First-principles data

According to Boltzmann equation in r2SCAN+rVV10, Si4BC4P (R3m) (temperature: 300, grain: 20) has a directionally averaged lattice thermal conductivity κ_L at 300 K from the r2SCAN phonon BTE of 369.51 W/(m K), a worst-direction phonon thermal conductivity k_ph at 300 K (Boltzmann transport, r2SCAN) of 309.83 W/(m K), a highest-to-lowest directional ratio of lattice thermal conductivity κ_l at 300 K obtained by solving the BTE with r2SCAN force constants of 1.29, a r2SCAN BTE mode-averaged phonon linewidth normalized by frequency at 300 K of 0.14 %, a relative coherence contribution to the lattice thermal conductivity at 300 K (BTE, r2SCAN) of 0.18 % and a direction-averaged lattice thermal conductivity κ_L for 20 nm grains at 300 K from dispersion-corrected r2SCAN of 30.87 W/(m K). According to Boltzmann equation in r2SCAN+rVV10, NiWSe2Cl2 (P3m1) (temperature: 300) (remark: without scattering by spins) has a directionally averaged lattice thermal conductivity κ_L at 300 K from the r2SCAN phonon BTE of 22.92 W/(m K), a worst-direction phonon thermal conductivity k_ph at 300 K (Boltzmann transport, r2SCAN) of 0.53 W/(m K) and a lattice thermal conductivity anisotropy κ_max/κ_min at 300 K (dispersion-corrected r2SCAN) of 63.8. At the Boltzmann equation in r2SCAN level, GaSbO4 (I4_1md) (temperature: 300) shows a directionally averaged lattice thermal conductivity κ_L at 300 K from the r2SCAN phonon BTE of 25.07 W/(m K), a worst-direction phonon thermal conductivity k_ph at 300 K (Boltzmann transport, r2SCAN) of 23.46 W/(m K), a highest-to-lowest directional ratio of lattice thermal conductivity κ_l at 300 K obtained by solving the BTE with r2SCAN force constants of 1.21, a r2SCAN BTE mode-averaged phonon linewidth normalized by frequency at 300 K of 1.03 % and a relative coherence contribution to the lattice thermal conductivity at 300 K (BTE, r2SCAN) of 2.23 %. At the Boltzmann equation in r2SCAN+rVV10 level, ordered Mg0.5Cd0.5Sb2 (F222) (temperature: 300) shows a directionally averaged lattice thermal conductivity κ_L at 300 K from the r2SCAN phonon BTE of 2.33 W/(m K), a worst-direction phonon thermal conductivity k_ph at 300 K (Boltzmann transport, r2SCAN) of 1.66 W/(m K), a highest-to-lowest directional ratio of lattice thermal conductivity κ_l at 300 K obtained by solving the BTE with r2SCAN force constants of 1.76, a r2SCAN BTE mode-averaged phonon linewidth normalized by frequency at 300 K of 1.55 % and a relative coherence contribution to the lattice thermal conductivity at 300 K (BTE, r2SCAN) of 2.34 %. At the Boltzmann equation in r2SCAN level, Pd6Ag3Te (P2/m) (temperature: 300) (remark: without scattering by electrons; metallic, and in good metals electrons carry most of the heat; the lattice part leaves out scattering by electrons, so may be too high) shows a directionally averaged lattice thermal conductivity κ_L at 300 K from the r2SCAN phonon BTE of 1.40 W/(m K), a worst-direction phonon thermal conductivity k_ph at 300 K (Boltzmann transport, r2SCAN) of 1.26 W/(m K) and a highest-to-lowest directional ratio of lattice thermal conductivity κ_l at 300 K obtained by solving the BTE with r2SCAN force constants of 1.18. According to Boltzmann equation in r2SCAN+rVV10, NbRhGe (F-43m) (temperature: 300, grain: 20) has a directionally averaged lattice thermal conductivity κ_L at 300 K from the r2SCAN phonon BTE of 36.36 W/(m K), a worst-direction phonon thermal conductivity k_ph at 300 K (Boltzmann transport, r2SCAN) of 36.36 W/(m K), a highest-to-lowest directional ratio of lattice thermal conductivity κ_l at 300 K obtained by solving the BTE with r2SCAN force constants of 1.00, a r2SCAN BTE mode-averaged phonon linewidth normalized by frequency at 300 K of 0.24 %, a relative coherence contribution to the lattice thermal conductivity at 300 K (BTE, r2SCAN) of 0.43 % and a direction-averaged lattice thermal conductivity κ_L for 20 nm grains at 300 K from dispersion-corrected r2SCAN of 9.21 W/(m K). At the Boltzmann equation in r2SCAN level, MgHg3As16 (P1) (temperature: 300) shows a directionally averaged lattice thermal conductivity κ_L at 300 K from the r2SCAN phonon BTE of 0.59 W/(m K), a worst-direction phonon thermal conductivity k_ph at 300 K (Boltzmann transport, r2SCAN) of 0.48 W/(m K), a highest-to-lowest directional ratio of lattice thermal conductivity κ_l at 300 K obtained by solving the BTE with r2SCAN force constants of 1.48, a r2SCAN BTE mode-averaged phonon linewidth normalized by frequency at 300 K of 2.26 % and a relative coherence contribution to the lattice thermal conductivity at 300 K (BTE, r2SCAN) of 16.62 %. According to Boltzmann equation in r2SCAN+rVV10, CuCdAuSiTe4 (I-4) (temperature: 300) has a directionally averaged lattice thermal conductivity κ_L at 300 K from the r2SCAN phonon BTE of 0.48 W/(m K), a worst-direction phonon thermal conductivity k_ph at 300 K (Boltzmann transport, r2SCAN) of 0.36 W/(m K), a highest-to-lowest directional ratio of lattice thermal conductivity κ_l at 300 K obtained by solving the BTE with r2SCAN force constants of 1.49, a r2SCAN BTE mode-averaged phonon linewidth normalized by frequency at 300 K of 6.07 % and a relative coherence contribution to the lattice thermal conductivity at 300 K (BTE, r2SCAN) of 21.18 %.